With r2SCAN+rVV10, we obtain for Ho1 Rb1 Sn1 Te3 (P2_1/m) a m_e*[010] of 0.14 m0, an electron mass 4° off the a-axis of 0.96 m0 and an electron effective mass m_e* at 4° from the (001) normal of 5.8 m0.
Calculations on C14H12Br2N8O4Pd (P-1) with r2SCAN+rVV10 yield an effective electron mass at 6° to the [110] direction of 1.8 m0, an electron effective mass at 13° from the c axis of 3.6 m0 and an effective electron mass at 18° to the [1−10] direction of 30 m0.
With r2SCAN+rVV10, we obtain for Ag1 Rb3 Te2 (R-3c) a conduction-band effective mass parallel to the ab plane of 0.45 m0 and an electron effective mass along [001] of 0.22 m0.
Calculations on C4 Cl3 N5 S3 (P2_1/m) with r2SCAN+rVV10 yield an effective mass of electrons in the [101] direction of 1.5 m0 and a m_e*[010] of 4.7 m0.
With r2SCAN+rVV10, we obtain for Ag3Br2Cl3 (Cm) an electron effective mass along [001] of 0.45 m0, an electron effective mass along a of 1.1 m0 and a m_e*[010] of 14 m0.
Calculations on As2 Cl8 Rb1 (C2/m) with r2SCAN+rVV10 yield an effective electron mass at 18° to the [101] direction of 4.2 m0, a m_e*[010] of 23 m0 and an effective electron mass at 6° to the [10−1] direction of 49 m0.
Calculations on Ca2 H4 Pt1 (Pmmn) with r2SCAN meta-GGA yield an electron effective mass along a of 0.54 m0, a m_e*[010] of 0.56 m0 and an electron effective mass along [001] of 1.1 m0.
Calculations on Al1 P1 S2 Se2 (P1) with r2SCAN+rVV10 yield an electron effective mass m_e* at 16° from the (001) normal of 0.51 m0, an electron mass 6° off the a-axis of 0.87 m0 and a m_e* at 16° from b of 0.92 m0.